Crystal	Space group	Functional	Remark	Cell volume [Å³]	Number of formula units Z	Volume per atom [Å³]
HfZr3Al12	Amm2	DFT-PBEsol	doubtful: it relaxed to a cell whose proportions differ from the given one's by over 8%	544.4	2	17.01